DFT results

Crystal & Symmetry & Method & Remark & Result \\
\hline
chalcopyrite silver aluminum selenide & - & ensemble Monte Carlo (on r2SCAN's valleys corrected by HSE06) & - & (v$_{peak}$ − v$_{d}$(2E_peak))/v$_{peak}$ for electrons 30 %; peak electron drift velocity 2.00 10⁷ cm/s; field E at which electron v$_{d}$ reaches 90% of v$_{max}$ 30 kV/cm; longitudinal electron mobility (∥ E, Monte Carlo) 800 cm2/V·s; electric field at peak electron drift velocity 39 kV/cm; average electron energy at 100 kV/cm 0.969 eV \\
tetragonal zinc indium selenide & I$\bar{4}$ & ensemble Monte Carlo (on r2SCAN's valleys corrected by HSE06) & - & (v$_{peak}$ − v$_{d}$(2E_peak))/v$_{peak}$ for electrons 31 %; peak electron drift velocity 1.57 10⁷ cm/s; field E at which electron v$_{d}$ reaches 90% of v$_{max}$ 21 kV/cm; longitudinal electron mobility (∥ E, Monte Carlo) 750 cm2/V·s; electric field at peak electron drift velocity 28 kV/cm; average electron energy at 100 kV/cm 0.810 eV \\
Sr3(AsO4)2 & R-3m & ensemble Monte Carlo (on r2SCAN's valleys corrected by HSE06) & with imaginary phonons left out & (v$_{peak}$ − v$_{d}$(2E_peak))/v$_{peak}$ for electrons 20 %; peak electron drift velocity 1.68 10⁷ cm/s; field E at which electron v$_{d}$ reaches 90% of v$_{max}$ 650 kV/cm; longitudinal electron mobility (∥ E, Monte Carlo) 32 cm2/V·s; electric field at peak electron drift velocity 900 kV/cm; average electron energy at 20 kV/cm 0.041 eV \\